Crystal & Space group & Case & Theory & Result \\
\hline
pyrochlore Tm$_{2}$Ti$_{2}$O$_{7}$ & - & antisite thulium on the titanium sublattice, growth conditions giving the lowest defect formation energy & r2SCAN with HSE06 band edges & E$_{f}$(q = 0, E$_{F}$ = E$_{VBM}$) 2.43 eV; E$_{f}$(q = -1, E$_{F}$ = E$_{VBM}$) 3.31 eV \\
tetragonal HfAg(0 0 1) surface & P4/nmm & 6.5-Å-thick slab & r2SCAN+SOC & mean density of states in a window of roughly ±0.2 eV centred on E$_{F}$ 1.776 states/eV per atom \\
La2PdCuGe4 & Amm2 & - & r2SCAN meta-GGA & relative increase in electrical resistivity with temperature at 300 K 0.35 % per K; electrical resistivity at 77 K 9.9 micro-ohm cm; 8 nm wire resistivity at 300 K along the best of three axes 63 micro-ohm cm; electronic mean free path λ at T = 300 K weighted by contribution to the current 5.4 nm; Drude momentum relaxation time at 300 K 8.8 fs; Wiedemann–Franz estimate of κ$_{e}$ at T = 300 K 14 W/(m·K) \\
orthorhombic ScNiC$_{2}$ & Amm2 & - & r2SCAN meta-GGA & theoretical E$_{gap}$ 0.00 eV \\
orthorhombic CdMnTe$_{2}$ & Pmm2 & fixed CdZnTe$_{2}$ cell & PBEsol+DMFT & long-time d-shell moment in the paramagnet (maximum over sites) 4.792 μB; largest instantaneous d-shell magnetic moment 4.813 μB \\
trigonal BaLa$_{2}$Co & P$\bar{3}$m1 & - & r2SCAN meta-GGA & barium site moment 0.22 μB \\
Re1 S6 Se2 V3 & Imm2 & on the lattice of Ta3ReS6Se2 & rVV10 & total magnetic moment per atom 0.15 μB/atom \\
AsTaO4 & Pnc2 & - & r2SCAN meta-GGA & mass density 6.951 g cm⁻³; mean nearest-neighbour (NN) spacing 1.844 angstrom; length of lattice vector a 5.240 angstrom; unit-cell parameter b 5.152 angstrom; lattice constant c 5.661 angstrom; average distance from the As site to its 6 nearest neighbors 2.201 angstrom \\